According to LDA, La₂OS₂ (#72) has an E_form of -2.84 eV per atom. When CaZn2 (Imma) is measured, the formation enthalpy is -22.5 kcal/mol (298 K). At the HSE06 level, CaZn₂ (#74) shows an E_form of -0.26 eV per atom. According to PBE+D3, tetragonal FeTe has an E_form of -0.05 eV per atom. At the r2SCAN level, Ta4NbIr5 (P4/mmm) shows an E_form of -0.64 eV per atom. At the r2SCAN+rVV10 level, Rb₂Cd₂PdCl₈ (#12) shows an E_form of -1.54 eV per atom. At the r2SCAN level, PrCu₃Ru₄O₁₂ (#204) shows an E_form of -1.36 eV per atom. At the r2SCAN+SOC level, Hf₃AlN (#63) (remark: doubtful: it includes the strain energy of another functional's geometry) shows an E_form of -1.05 eV per atom. According to PBEsol, SrAg₂Sn₂ (#139) has an E_form of -0.40 eV per atom. At the PET-OMat-S (machine-learned potential) level, In₄PSb₃ (#23) shows an E_form of 0.05 eV per atom. At the MS1 level, Sc₅SiSe₃S (#8) (remark: doubtful: it includes the strain energy of another functional's geometry) shows an E_form of -1.55 eV per atom. At the r2SCAN level, Sc₅Rh₆Zn (#71) shows an E_form of -1.00 eV per atom. According to OFR2, PtSiGe (#31) has an E_form of -0.39 eV per atom. At the r2SCAN level, Ti3TaIr2 (P4/mmm) shows an E_form of -0.66 eV per atom. At the r2SCAN level, FeGeS (#14) shows an E_form of -0.18 eV per atom. According to r2SCAN+rVV10, RbSnP (#186) has an E_form of -0.45 eV per atom. At the r2SCAN+rVV10 level, Ag₃TaSe₄ (#215) shows an E_form of -0.43 eV per atom. At the r2SCAN+rVV10 level, YZrSn (#129) (remark: doubtful: it includes the strain energy of another functional's geometry) shows an E_form of -0.73 eV per atom. At the rVV10 level, HfZrPtTe₆ (#8) shows an E_form of -0.59 eV per atom. According to HSE06, Cd5STe4 (Cm) has an E_form of -0.62 eV per atom. According to MACE-MPA-0 (machine-learned potential), Li₂RuO₃ (#12) (C2 order with 50% unlike pairs) (remark: doubtful: it relaxed to a cell whose proportions differ from the given one's by over 8%) has an E_form of -1.64 eV per atom. At the MS-B86bl level, CaMg3Rh4N4 (I-42m) shows an E_form of -0.17 eV per atom. According to vdW-DF-cx, Pb₂Se₃ (#166) (remark: doubtful: it includes the strain energy of another functional's geometry) has an E_form of -0.28 eV per atom. In experiments on WSe2 (P63/mmc), the formation enthalpy is -185.3 kJ/mol (298 K). At the HSE06+D3 level, WSe₂ (#194) shows an E_form of -0.64 eV per atom. According to r2SCAN, ScCuP₂Se₆ (#163) (remark: doubtful: it includes the strain energy of another functional's geometry) has an E_form of -0.60 eV per atom.